First-principles data

## tetragonal LaZrIr in P4/nmm
DFT-PBEsol results
bulk modulus: 102 GPa

## rhombohedral ScPt$_2$Ga$_4$ in R$\bar{3}$m
SevenNet-0 (machine-learned potential) results
bulk modulus: 116 GPa

## monoclinic ordered Hf$_{0.5}$Zr$_{2.5}$N$_2$ in C2/m
DFT-r2SCAN results
bulk modulus: 192 GPa

## monoclinic Ba$_{10}$Gd$_2$Y$_3$Cu$_{15}$O$_{35}$ in P2/m
DFT-r2SCAN results
bulk modulus: 127 GPa

## tetragonal CoLa$_2$C$_2$ in I4/mmm
MACE-MPA-0 (machine-learned potential) results
bulk modulus: 89 GPa

## orthorhombic Sr$_2$Ag$_2$Al in Immm
DFT-r2SCAN results
bulk modulus: 41 GPa

## cubic RuRhGa$_2$ in Fm$\bar{3}$m
DFT-r2SCAN results
bulk modulus: 222 GPa

## monoclinic Au$_6$Ag$_5$Sn in C2/m
SevenNet-l3i5 (machine-learned potential) results
bulk modulus: 109 GPa

## tetragonal Ti$_3$NbMn$_2$ in P4/mmm
DFT-r2SCAN results
bulk modulus: 125 GPa

## orthorhombic Ti$_2$Zn$_5$Si in Pbam
DFT-r2SCAN results
bulk modulus: 121 GPa

## Zr4Ir7Si6 in Im-3m
DFT-r2SCAN results
bulk modulus: 226 GPa

## SC16 GaAs
DFT-r2SCAN results
bulk modulus: 68 GPa
experimental value: GaAs (F-43m): bulk modulus 76.9 GPa (extrapolated to 0 K)

## TaIr5 in Cmmm
r²SCAN+rVV10 results
bulk modulus: 362 GPa

## triclinic C$_{11}$H$_{10}$BrN$_3$O in P$\bar{1}$
r²SCAN+rVV10 results
bulk modulus: 14 GPa

## monoclinic ZrFe$_5$Si$_3$ in P2$_1$/m
DFT-r2SCAN results
bulk modulus: 163 GPa

## monoclinic V$_7$P$_4$ in C2/m
DFT-r2SCAN results
bulk modulus: 212 GPa

## trigonal ordered Hf$_{1.5}$Zr$_{0.5}$SnC in P3m1
DFT-r2SCAN results
bulk modulus: 145 GPa

## monoclinic K$_2$MnCr$_2$Se$_6$ in C2/m
DFT-r2SCAN results
bulk modulus: 39 GPa

## monoclinic Mn$_2$PtS$_6$ in C2/m
r²SCAN+rVV10 results
bulk modulus: 40 GPa

## tetragonal V$_4$MnAl in P4/mmm
PET-OMat-S (machine-learned potential) results
bulk modulus: 172 GPa

## tetragonal ScMg$_2$Pd$_5$ in I4/mmm
DFT-r2SCAN results
bulk modulus: 129 GPa

## orthorhombic PtAu$_2$In$_6$ in Immm
DFT-r2SCAN results
bulk modulus: 85 GPa

## CsRbMgF4 in I4mm
DFT-r2SCAN results
bulk modulus: 39 GPa

## Mn3FeCo4 in P4/mmm
DFT-r2SCAN results
bulk modulus: 205 GPa